Computed values

With DFT (r2SCAN), we obtain for Ba₃Al₂Ge₄ (C2/m) an E_form of -0.56 eV per atom.
Calculations on Na₃C₂As (P-3m1) with DFT (r2SCAN) yield an E_form of -0.35 eV per atom.
With r2SCAN+rVV10, we obtain for AgInO(AsO4) (P-1) an E_form of -1.24 eV per atom.
Calculations on Sn₄As₃ (R-3m) with rev-vdW-DF2 yield an E_form of -0.11 eV per atom.
With DFT (r2SCAN), we obtain for Mg₃Ag₃AuZn₂ (P-62m) an E_form of -0.19 eV per atom.
With PET-MAD-S 1.6 (machine-learned potential), we obtain for Ba₂SrSc (P4mm) an E_form of 0.26 eV per atom.
Calculations on LuV₄Cu₃O₁₂ (Im-3) with DFT (r2SCAN) yield an E_form of -2.26 eV per atom.
Calculations on KBe₂MoF₈ (R-3) with r2SCAN+U yield an E_form of -3.22 eV per atom.
With SevenNet-0 (machine-learned potential), we obtain for AuSi₂ (I4/mmm) (remark: doubtful: it relaxed to a cell whose proportions differ from the given one's by over 8%) an E_form of 0.35 eV per atom.
Calculations on K3PrTm2Te6 (C2/m) with r2SCAN+rVV10 yield an E_form of -1.64 eV per atom.
Calculations on ZrMnPd₆ (P4/mmm) with DFT (r2SCAN) yield an E_form of -0.62 eV per atom.
With hybrid DFT (HSE06), we obtain for D019 trititanium aluminide an E_form of -0.30 eV per atom. In the lab, it shows a formation enthalpy of -100.4 kJ/mol, or -0.2602 eV/atom (300 K).
With DFT (r2SCAN), we obtain for Ga₃Sn (Fm-3m) an E_form of 0.22 eV per atom.
With PET-OMAD-S+D3(BJ) (machine-learned potential), we obtain for CaCuAuGeS₄ (C2) an E_form of -0.78 eV per atom.
Calculations on Ca4As2Se (Fd-3m) with r2SCAN+rVV10 yield an E_form of -1.53 eV per atom.
With DFT (r2SCAN), we obtain for Mg₇In₂Ga₂ (C2/m) an E_form of -0.08 eV per atom.